Computed values

r2SCAN, harmonic, at constant volume gives Mg₂AsN₃ (Cmc2₁) a constant-volume heat capacity at 298 K (r2SCAN, harmonic approximation) of 102.6 J/(mol K).
r2SCAN+rVV10, harmonic, at constant volume predicts that lanthanum zirconium oxide (La₃ZrO) (Pm-3m) has a constant-volume heat capacity at 298 K (r2SCAN, harmonic approximation) of 118.0 J/(mol K).
r2SCAN, harmonic, at constant volume gives HfNi₅ intermetallic (F-43m) a constant-volume heat capacity at 298 K (r2SCAN, harmonic approximation) of 138.6 J/(mol K).
r2SCAN, harmonic, at constant volume gives V₃Ni₇ intermetallic (C2/m) a constant-volume heat capacity at 298 K (r2SCAN, harmonic approximation) of 228 J/(mol K).
r2SCAN, harmonic, at constant volume gives bismuth magnesium oxide (BiMg₂O₄) (Fd-3m) a constant-volume heat capacity at 298 K (r2SCAN, harmonic approximation) of 139.3 J/(mol K).
r2SCAN, harmonic, at constant volume predicts that hexagonal antiperovskite Ba₃BiN has a constant-volume heat capacity at 298 K (r2SCAN, harmonic approximation) of 119.5 J/(mol K).
r2SCAN, harmonic, at constant volume gives CoNiBe₂ intermetallic (Fm-3m) a constant-volume heat capacity at 298 K (r2SCAN, harmonic approximation) of 75.6 J/(mol K).
r2SCAN, harmonic, at constant volume predicts that hafnium vanadium silicide (HfVSi) (P4/nmm) has a constant-volume heat capacity at 298 K (r2SCAN, harmonic approximation) of 65.7 J/(mol K).
r2SCAN+rVV10, harmonic, at constant volume predicts that LaPb₂Bi₂ intermetallic (Cmcm) has a constant-volume heat capacity at 298 K (r2SCAN, harmonic approximation) of 123.5 J/(mol K).
r2SCAN, harmonic, at constant volume gives titanium tantalum boride (TiTa₂B₄) (Immm) a constant-volume heat capacity at 298 K (r2SCAN, harmonic approximation) of 117.6 J/(mol K).
r2SCAN+rVV10, harmonic, at constant volume predicts that ordered InSb₀.₂₅As₀.₇₅ (P-43m) has a constant-volume heat capacity at 298 K (r2SCAN, harmonic approximation) of 47.6 J/(mol K).
r2SCAN, harmonic, at constant volume predicts that RbSn₃ intermetallic (P6₃/mmc) has a constant-volume heat capacity at 298 K (r2SCAN, harmonic approximation) of 98.4 J/(mol K).
r2SCAN, harmonic, at constant volume predicts that titanium oxide (Ti₈O₁₃) (C2/m) has a constant-volume heat capacity at 298 K (r2SCAN, harmonic approximation) of 397 J/(mol K).
r2SCAN, harmonic, at constant volume predicts that Ca2SnO4 (Pbam) has a constant-volume heat capacity at 298 K (r2SCAN, harmonic approximation) of 138.6 J/(mol K).
r2SCAN, harmonic, at constant volume predicts that Ba2MgMoO6 (Fm-3m) has a constant-volume heat capacity at 298 K (r2SCAN, harmonic approximation) of 199 J/(mol K).
r2SCAN, harmonic, at constant volume predicts that ScPt2In2 (P-3m1) has a constant-volume heat capacity at 298 K (r2SCAN, harmonic approximation) of 120.0 J/(mol K).
r2SCAN, harmonic, at constant volume predicts that MnFe8 (I4/mmm) has a constant-volume heat capacity at 298 K (r2SCAN, harmonic approximation) of 204.3 J/(mol K).
r2SCAN, harmonic, at constant volume predicts that Ir₂Ga intermetallic (Pm) has a constant-volume heat capacity at 298 K (r2SCAN, harmonic approximation) of 71.4 J/(mol K).
r2SCAN+rVV10, harmonic, at constant volume predicts that barium platinum bromide (Ba₄Pt₂Br) (R-3m) has a constant-volume heat capacity at 298 K (r2SCAN, harmonic approximation) of 172.9 J/(mol K).
r2SCAN, harmonic, at constant volume gives magnesium aluminum oxide (MgAl₆O₁₀) (Cm) a constant-volume heat capacity at 298 K (r2SCAN, harmonic approximation) of 272 J/(mol K).
r2SCAN, harmonic, at constant volume gives Y₃W₂SbO₁₂ (P2) a constant-volume heat capacity at 298 K (r2SCAN, harmonic approximation) of 346 J/(mol K).
r2SCAN, harmonic, at constant volume gives K₂Hf₃O₆(O₂) (P2₁/m) a constant-volume heat capacity at 298 K (r2SCAN, harmonic approximation) of 259 J/(mol K).
r2SCAN+rVV10, harmonic, at constant volume gives K4P2O6·4H2O (Cc) a constant-volume heat capacity at 298 K (r2SCAN, harmonic approximation) of 353 J/(mol K).
r2SCAN, harmonic, at constant volume gives Ba35PtO36 (Amm2) a constant-volume heat capacity at 298 K (r2SCAN, harmonic approximation) of 1663 J/(mol K).
r2SCAN, harmonic, at constant volume gives tantalum carbide (TaC) (P6₃/mmc) a constant-volume heat capacity at 298 K (r2SCAN, harmonic approximation) of 36.0 J/(mol K). As measured, TaC (cubic, Fm-3m) has a heat capacity of 36.6 J/(mol K).
r2SCAN, harmonic, at constant volume gives LiCaSbSiO6 (P42/n) a constant-volume heat capacity at 298 K (r2SCAN, harmonic approximation) of 178 J/(mol K).
r2SCAN, harmonic, at constant volume gives Ca₂AlSbO₆ (P2₁/c) a constant-volume heat capacity at 298 K (r2SCAN, harmonic approximation) of 187 J/(mol K).
r2SCAN, harmonic, at constant volume gives silver gallium aluminum oxide (Ag₂GaAlO₄) (P-3m1) a constant-volume heat capacity at 298 K (r2SCAN, harmonic approximation) of 152.0 J/(mol K).
r2SCAN, harmonic, at constant volume predicts that PdAuIn2 (P-3m1) has a constant-volume heat capacity at 298 K (r2SCAN, harmonic approximation) of 97.2 J/(mol K).
r2SCAN, harmonic, at constant volume predicts that barium tantalum oxide (Ba₂Ta₂O₇) (Cmcm) has a constant-volume heat capacity at 298 K (r2SCAN, harmonic approximation) of 219 J/(mol K).
r2SCAN, harmonic, at constant volume predicts that CaSc2Au3 (P4/mmm) has a constant-volume heat capacity at 298 K (r2SCAN, harmonic approximation) of 144.6 J/(mol K).
r2SCAN, harmonic, at constant volume predicts that TaCu₃Po₃Se (R3m) has a constant-volume heat capacity at 298 K (r2SCAN, harmonic approximation) of 192.8 J/(mol K).